Calculated properties

[r²SCAN+rVV10] lithium aluminum selenide (space group #115): density = 3.53 g/cm³, energy above competing phases = 21 meV/atom, cohesive energy = 3.92 eV/atom
[r2SCAN] Cs4CI3 (space group #166): density = 3.95 g/cm³, energy above competing phases = 83 meV/atom, cohesive energy = 3.03 eV/atom